HfZr2Pd4As4 (Pm) by DFT-r2SCAN → partial DOS of Hf 5d states at E<sub>F</sub> per eV and Hf atom 0.18, partial DOS of Zr 4d states at E<sub>F</sub> per eV and Zr atom 0.17, partial DOS of Pd 4d states at E<sub>F</sub> per eV and Pd atom 0.062, partial DOS of As 4s states at E<sub>F</sub> per eV and As atom 0.004, partial DOS of As 4p states at E<sub>F</sub> per eV and As atom 0.060
Au<sub>2</sub>Y<sub>3</sub>Zn<sub>4</sub> (C2/m, monoclinic) by DFT-r2SCAN → partial DOS of Y 4d states at E<sub>F</sub> per eV and Y atom 1.04, partial DOS of Au 5d states at E<sub>F</sub> per eV and Au atom 0.072, partial DOS of Zn 3d states at E<sub>F</sub> per eV and Zn atom 0.009
Co<sub>2</sub>Ti<sub>3</sub>W (P4/mmm, tetragonal) by DFT-r2SCAN → partial DOS of Ti 3d states at E<sub>F</sub> per eV and Ti atom 0.67, partial DOS of W 5d states at E<sub>F</sub> per eV and W atom 0.90, partial DOS of Co 3d states at E<sub>F</sub> per eV and Co atom 0.29
In<sub>4</sub>Pt (I4/mmm, tetragonal) by DFT-r2SCAN → partial DOS of Pt 5d states at E<sub>F</sub> per eV and Pt atom 0.19, partial DOS of In 5s states at E<sub>F</sub> per eV and In atom 0.062, partial DOS of In 5p states at E<sub>F</sub> per eV and In atom 0.40
PdRu<sub>5</sub>V<sub>4</sub> (P4/mmm, tetragonal) by DFT-r2SCAN → partial DOS of V 3d states at E<sub>F</sub> per eV and V atom 0.99, partial DOS of Ru 4d states at E<sub>F</sub> per eV and Ru atom 0.56, partial DOS of Pd 4d states at E<sub>F</sub> per eV and Pd atom 0.63
L12 NbRh<sub>3</sub> by DFT-r2SCAN → partial DOS of Nb 4d states at E<sub>F</sub> per eV and Nb atom 0.25, partial DOS of Rh 4d states at E<sub>F</sub> per eV and Rh atom 0.52
Ag<sub>6</sub>BaP<sub>2</sub> (P4/mmm, tetragonal) by DFT-r2SCAN → partial DOS of Ba 5d states at E<sub>F</sub> per eV and Ba atom 0.15, partial DOS of Ag 4d states at E<sub>F</sub> per eV and Ag atom 0.048, partial DOS of P 3p states at E<sub>F</sub> per eV and P atom 0.42
Ag<sub>5</sub>MgSr<sub>12</sub> (Immm, orthorhombic) by DFT-r2SCAN → partial DOS of Sr 4d states at E<sub>F</sub> per eV and Sr atom 0.77, partial DOS of Ag 4d states at E<sub>F</sub> per eV and Ag atom 0.021
AuCr<sub>2</sub>Pd<sub>6</sub> (Fmmm, orthorhombic) by DFT-r2SCAN → partial DOS of Cr 3d states at E<sub>F</sub> per eV and Cr atom 1.31, partial DOS of Pd 4d states at E<sub>F</sub> per eV and Pd atom 0.77, partial DOS of Au 5d states at E<sub>F</sub> per eV and Au atom 0.25
CaFeN3 (Pmma) by DFT-r2SCAN → partial DOS of Ca 3d states at E<sub>F</sub> per eV and Ca atom 0.063, partial DOS of Fe 3d states at E<sub>F</sub> per eV and Fe atom 0.21, partial DOS of N 2p states at E<sub>F</sub> per eV and N atom 0.22
La<sub>2</sub>Pt<sub>2</sub>Sc (P4/mbm, tetragonal) by DFT-r2SCAN → partial DOS of La 5d states at E<sub>F</sub> per eV and La atom 1.22, partial DOS of La 4f states at E<sub>F</sub> per eV and La atom 0.15, partial DOS of Sc 3d states at E<sub>F</sub> per eV and Sc atom 1.51, partial DOS of Pt 5d states at E<sub>F</sub> per eV and Pt atom 0.17
Ca<sub>2</sub>Ge<sub>2</sub>Pt (C2/m, monoclinic) by DFT-r2SCAN → partial DOS of Ca 3d states at E<sub>F</sub> per eV and Ca atom 0.22, partial DOS of Pt 5d states at E<sub>F</sub> per eV and Pt atom 0.25, partial DOS of Ge 4s states at E<sub>F</sub> per eV and Ge atom 0.019, partial DOS of Ge 4p states at E<sub>F</sub> per eV and Ge atom 0.36
Cu<sub>6</sub>LaPd<sub>6</sub> (Immm, orthorhombic) by DFT-r2SCAN → partial DOS of La 5d states at E<sub>F</sub> per eV and La atom 0.31, partial DOS of La 4f states at E<sub>F</sub> per eV and La atom 0.037, partial DOS of Pd 4d states at E<sub>F</sub> per eV and Pd atom 0.21, partial DOS of Cu 3d states at E<sub>F</sub> per eV and Cu atom 0.098
CLa<sub>2</sub>Se (R-3m, rhombohedral) by DFT-r2SCAN → partial DOS of La 5d states at E<sub>F</sub> per eV and La atom 0.023, partial DOS of La 4f states at E<sub>F</sub> per eV and La atom 0.001, partial DOS of C 2p states at E<sub>F</sub> per eV and C atom 0.088, partial DOS of Se 4p states at E<sub>F</sub> per eV and Se atom 0.009
CaPtAl3 (Pnma) by DFT-r2SCAN → partial DOS of Ca 3d states at E<sub>F</sub> per eV and Ca atom 0.26, partial DOS of Pt 5d states at E<sub>F</sub> per eV and Pt atom 0.14, partial DOS of Al 3p states at E<sub>F</sub> per eV and Al atom 0.26
As<sub>3</sub>Hf<sub>4</sub>P (P-3m1, trigonal) by DFT-r2SCAN → partial DOS of Hf 5d states at E<sub>F</sub> per eV and Hf atom 0.45, partial DOS of As 4s states at E<sub>F</sub> per eV and As atom 0.004, partial DOS of As 4p states at E<sub>F</sub> per eV and As atom 0.042, partial DOS of P 3p states at E<sub>F</sub> per eV and P atom 0.031
CrNiSi (Pnma) by DFT-r2SCAN → partial DOS of Cr 3d states at E<sub>F</sub> per eV and Cr atom 0.64, partial DOS of Ni 3d states at E<sub>F</sub> per eV and Ni atom 0.37, partial DOS of Si 3p states at E<sub>F</sub> per eV and Si atom 0.24
AuNb<sub>4</sub>Ta (P2/m, monoclinic) by DFT-r2SCAN → partial DOS of Ta 5d states at E<sub>F</sub> per eV and Ta atom 0.57, partial DOS of Nb 4d states at E<sub>F</sub> per eV and Nb atom 1.02, partial DOS of Au 5d states at E<sub>F</sub> per eV and Au atom 0.27
PtRuTa<sub>2</sub> (C2/m, monoclinic) by DFT-r2SCAN → partial DOS of Ta 5d states at E<sub>F</sub> per eV and Ta atom 0.82, partial DOS of Ru 4d states at E<sub>F</sub> per eV and Ru atom 0.52, partial DOS of Pt 5d states at E<sub>F</sub> per eV and Pt atom 0.21
B<sub>2</sub>CoIr<sub>5</sub>Sc<sub>2</sub> (P4/mbm, tetragonal) by DFT-r2SCAN → partial DOS of Sc 3d states at E<sub>F</sub> per eV and Sc atom 0.19, partial DOS of Co 3d states at E<sub>F</sub> per eV and Co atom 0.47, partial DOS of Ir 5d states at E<sub>F</sub> per eV and Ir atom 0.25, partial DOS of B 2p states at E<sub>F</sub> per eV and B atom 0.078
BaMg<sub>4</sub>Si<sub>3</sub> (P4/mmm, tetragonal) by DFT-r2SCAN → partial DOS of Ba 5d states at E<sub>F</sub> per eV and Ba atom 0.19, partial DOS of Si 3p states at E<sub>F</sub> per eV and Si atom 0.17
Ga<sub>4</sub>Ir<sub>3</sub> (R-3m, rhombohedral) by DFT-r2SCAN → partial DOS of Ir 5d states at E<sub>F</sub> per eV and Ir atom 0.59, partial DOS of Ga 4s states at E<sub>F</sub> per eV and Ga atom 0.035, partial DOS of Ga 4p states at E<sub>F</sub> per eV and Ga atom 0.23
BaZn2Al3 (P6/mmm) by DFT-r2SCAN → partial DOS of Ba 5d states at E<sub>F</sub> per eV and Ba atom 0.47, partial DOS of Zn 3d states at E<sub>F</sub> per eV and Zn atom 0.013, partial DOS of Al 3p states at E<sub>F</sub> per eV and Al atom 0.34
AsC<sub>2</sub>InZr<sub>4</sub> (P-6m2, hexagonal) by DFT-r2SCAN → partial DOS of Zr 4d states at E<sub>F</sub> per eV and Zr atom 0.61, partial DOS of In 5s states at E<sub>F</sub> per eV and In atom 0.030, partial DOS of In 5p states at E<sub>F</sub> per eV and In atom 0.18, partial DOS of C 2p states at E<sub>F</sub> per eV and C atom 0.072, partial DOS of As 4s states at E<sub>F</sub> per eV and As atom 0.009, partial DOS of As 4p states at E<sub>F</sub> per eV and As atom 0.35
Ti4Ta2In3N3 (C2/c) by DFT-r2SCAN → partial DOS of Ti 3d states at E<sub>F</sub> per eV and Ti atom 0.89, partial DOS of Ta 5d states at E<sub>F</sub> per eV and Ta atom 0.69, partial DOS of In 5s states at E<sub>F</sub> per eV and In atom 0.008, partial DOS of In 5p states at E<sub>F</sub> per eV and In atom 0.12, partial DOS of N 2p states at E<sub>F</sub> per eV and N atom 0.064
GaIr<sub>2</sub>Sc (P4/mmm, tetragonal) by DFT-r2SCAN → partial DOS of Sc 3d states at E<sub>F</sub> per eV and Sc atom 0.082, partial DOS of Ir 5d states at E<sub>F</sub> per eV and Ir atom 0.52, partial DOS of Ga 4s states at E<sub>F</sub> per eV and Ga atom 0.013, partial DOS of Ga 4p states at E<sub>F</sub> per eV and Ga atom 0.10
Sr2AgN (Cmcm) by DFT-r2SCAN → partial DOS of Sr 4d states at E<sub>F</sub> per eV and Sr atom 0.075, partial DOS of Ag 4d states at E<sub>F</sub> per eV and Ag atom 0.005, partial DOS of N 2p states at E<sub>F</sub> per eV and N atom 0.060
GaSr<sub>4</sub>Zn<sub>2</sub> (R-3m, rhombohedral) by DFT-r2SCAN → partial DOS of Sr 4d states at E<sub>F</sub> per eV and Sr atom 0.85, partial DOS of Zn 3d states at E<sub>F</sub> per eV and Zn atom 0.004, partial DOS of Ga 4s states at E<sub>F</sub> per eV and Ga atom 0.079, partial DOS of Ga 4p states at E<sub>F</sub> per eV and Ga atom 0.30
CoIr<sub>5</sub>Sc<sub>6</sub> (Cmmm, orthorhombic) by DFT-r2SCAN → partial DOS of Sc 3d states at E<sub>F</sub> per eV and Sc atom 0.13, partial DOS of Co 3d states at E<sub>F</sub> per eV and Co atom 0.10, partial DOS of Ir 5d states at E<sub>F</sub> per eV and Ir atom 0.11
AgAl<sub>3</sub>Y<sub>2</sub>Zn<sub>4</sub> (P-4m2, tetragonal) by DFT-r2SCAN → partial DOS of Y 4d states at E<sub>F</sub> per eV and Y atom 0.77, partial DOS of Ag 4d states at E<sub>F</sub> per eV and Ag atom 0.062, partial DOS of Zn 3d states at E<sub>F</sub> per eV and Zn atom 0.011, partial DOS of Al 3p states at E<sub>F</sub> per eV and Al atom 0.33
BaBi<sub>12</sub>Ni<sub>4</sub> (Im-3, cubic) by r2SCAN+rVV10 → partial DOS of Ba 5d states at E<sub>F</sub> per eV and Ba atom 0.36, partial DOS of Ni 3d states at E<sub>F</sub> per eV and Ni atom 0.76, partial DOS of Bi 6s states at E<sub>F</sub> per eV and Bi atom 0.076, partial DOS of Bi 6p states at E<sub>F</sub> per eV and Bi atom 0.48
Ca<sub>2</sub>GeRh<sub>2</sub>Si (P4mm, tetragonal) by DFT-r2SCAN → partial DOS of Ca 3d states at E<sub>F</sub> per eV and Ca atom 0.49, partial DOS of Rh 4d states at E<sub>F</sub> per eV and Rh atom 0.35, partial DOS of Ge 4s states at E<sub>F</sub> per eV and Ge atom 0.031, partial DOS of Ge 4p states at E<sub>F</sub> per eV and Ge atom 0.35, partial DOS of Si 3p states at E<sub>F</sub> per eV and Si atom 0.32